band alignment (HSE06, as a correction to r2SCAN) run on La2Ti2O7 (Cmc21), (010) surface finished: barrier for electrons from GaN by HSE06 = 0.23 eV, barrier for holes from GaN by HSE06 = 1.11 eV, limiting barrier from GaN by HSE06 at the most stable face = 0.23 eV